Calculated properties

DFT (r2SCAN) gives tetragonal LaRu<sub>2</sub>Ga<sub>2</sub> (#139) a distance to the convex hull of 33 meV per atom, an atomisation energy per atom of 4.92 eV atom⁻¹, an electronic density of states at the Fermi level N(E<sub>F</sub>) of 0.68 per eV per atom, a bare Sommerfeld coefficient of 8.05 mJ/(mol K²) and a crystal density of 8.48 g/cm³. DFT (r2SCAN) predicts that orthorhombic Sc<sub>6</sub>FeZn<sub>5</sub> (#71) has a distance to the convex hull of 32 meV per atom, an atomisation energy per atom of 3.35 eV atom⁻¹, an electronic density of states at the Fermi level N(E<sub>F</sub>) of 0.65 per eV per atom, a bare Sommerfeld coefficient of 18.4 mJ/(mol K²) and a crystal density of 5.00 g/cm³. DFT (r2SCAN) predicts that Ca2Pt3Al4Si (P-4m2) has a distance to the convex hull of 87 meV per atom, an atomisation energy per atom of 4.94 eV atom⁻¹, an electronic density of states at the Fermi level N(E<sub>F</sub>) of 0.42 per eV per atom, a bare Sommerfeld coefficient of 9.9 mJ/(mol K²), a crystal density of 7.15 g/cm³ and a formation energy with SOC of -0.901 eV atom⁻¹. DFT (r2SCAN) predicts that tetragonal Ti<sub>5</sub>Ta<sub>2</sub>Co<sub>2</sub>Zn (#127) has a distance to the convex hull of 102 meV per atom, an atomisation energy per atom of 5.15 eV atom⁻¹, an electronic density of states at the Fermi level N(E<sub>F</sub>) of 0.70 per eV per atom, a bare Sommerfeld coefficient of 16.6 mJ/(mol K²), a crystal density of 8.34 g/cm³ and a formation energy with SOC of -0.123 eV atom⁻¹. DFT (r2SCAN) gives half-Heusler MgNiSb (F-43m) a distance to the convex hull of 0.0 meV per atom, an atomisation energy per atom of 3.41 eV atom⁻¹, an electronic density of states at the Fermi level N(E<sub>F</sub>) of 0.48 per eV per atom, a bare Sommerfeld coefficient of 3.36 mJ/(mol K²), a crystal density of 6.19 g/cm³ and a formation energy with SOC of -0.437 eV atom⁻¹. r2SCAN+rVV10 predicts that CuPt-ordered In<sub>0.5</sub>Ga<sub>0.5</sub>Sb has a distance to the convex hull of 24 meV per atom, an atomisation energy per atom of 3.00 eV atom⁻¹, an electronic density of states at the Fermi level N(E<sub>F</sub>) of 0.003 per eV per atom, a bare Sommerfeld coefficient of 0.014 mJ/(mol K²), a crystal density of 5.63 g/cm³ and a formation energy with SOC of -0.181 eV atom⁻¹. r2SCAN+U gives trigonal Ag<sub>6</sub>Mn<sub>3</sub>Cl<sub>14</sub> (#143) a distance to the convex hull of 45 meV per atom, an electronic density of states at the Fermi level N(E<sub>F</sub>) of 0.29 per eV per atom, a bare Sommerfeld coefficient of 15.6 mJ/(mol K²) and a crystal density of 3.93 g/cm³. DFT (r2SCAN) gives tetragonal NbNi<sub>12</sub>Sb<sub>3</sub> (#123) a distance to the convex hull of 38 meV per atom, an atomisation energy per atom of 4.50 eV atom⁻¹, an electronic density of states at the Fermi level N(E<sub>F</sub>) of 0.63 per eV per atom, a bare Sommerfeld coefficient of 23.8 mJ/(mol K²), a crystal density of 9.67 g/cm³ and a formation energy with SOC of -0.126 eV atom⁻¹. DFT (r2SCAN) gives orthorhombic Ni<sub>2</sub>CoSe<sub>2</sub> (#72) a distance to the convex hull of 128 meV per atom, an atomisation energy per atom of 3.97 eV atom⁻¹, an electronic density of states at the Fermi level N(E<sub>F</sub>) of 0.36 per eV per atom, a bare Sommerfeld coefficient of 4.25 mJ/(mol K²) and a crystal density of 8.06 g/cm³. DFT (r2SCAN) gives trigonal Sc<sub>3</sub>AsP<sub>2</sub> (#164) a distance to the convex hull of 3 meV per atom, an atomisation energy per atom of 5.28 eV atom⁻¹, an electronic density of states at the Fermi level N(E<sub>F</sub>) of 0.11 per eV per atom, a bare Sommerfeld coefficient of 1.56 mJ/(mol K²) and a crystal density of 3.89 g/cm³. DFT (r2SCAN) predicts that MgB (Fmmm) has a distance to the convex hull of 18 meV per atom, an atomisation energy per atom of 4.07 eV atom⁻¹, an electronic density of states at the Fermi level N(E<sub>F</sub>) of 0.20 per eV per atom, a bare Sommerfeld coefficient of 0.96 mJ/(mol K²) and a crystal density of 2.30 g/cm³. DFT (r2SCAN) predicts that tetragonal Ba<sub>2</sub>Pd (#141) has a distance to the convex hull of 20 meV per atom, an atomisation energy per atom of 3.16 eV atom⁻¹, an electronic density of states at the Fermi level N(E<sub>F</sub>) of 0.60 per eV per atom, a bare Sommerfeld coefficient of 4.23 mJ/(mol K²) and a crystal density of 4.58 g/cm³. DFT (r2SCAN) predicts that hexagonal RaHg<sub>5</sub> (#191) has a distance to the convex hull of 5 meV per atom, an atomisation energy per atom of 0.97 eV atom⁻¹, an electronic density of states at the Fermi level N(E<sub>F</sub>) of 0.35 per eV per atom, a bare Sommerfeld coefficient of 4.92 mJ/(mol K²), a crystal density of 11.4 g/cm³ and a formation energy with SOC of -0.350 eV atom⁻¹. DFT (r2SCAN) predicts that tetragonal La<sub>2</sub>FePt<sub>3</sub>As<sub>4</sub> (#115) has a distance to the convex hull of 122 meV per atom, an atomisation energy per atom of 5.05 eV atom⁻¹, an electronic density of states at the Fermi level N(E<sub>F</sub>) of 0.46 per eV per atom, a bare Sommerfeld coefficient of 10.9 mJ/(mol K²), a crystal density of 10.37 g/cm³ and a formation energy with SOC of -0.929 eV atom⁻¹. DFT (r2SCAN) gives triclinic Ca<sub>4</sub>Ti<sub>4</sub>O<sub>11</sub> (#1) a distance to the convex hull of 56 meV per atom, an atomisation energy per atom of 6.37 eV atom⁻¹, an electronic density of states at the Fermi level N(E<sub>F</sub>) of 0.22 per eV per atom, a bare Sommerfeld coefficient of 9.9 mJ/(mol K²) and a crystal density of 3.89 g/cm³. r2SCAN+rVV10 gives orthorhombic Na<sub>3</sub>Sr<sub>2</sub>YbBiAs<sub>2</sub> (#38) a distance to the convex hull of 76 meV per atom, an atomisation energy per atom of 2.98 eV atom⁻¹, an electronic density of states at the Fermi level N(E<sub>F</sub>) of 0.10 per eV per atom, a bare Sommerfeld coefficient of 2.07 mJ/(mol K²), a crystal density of 5.23 g/cm³ and a formation energy with SOC of -0.941 eV atom⁻¹.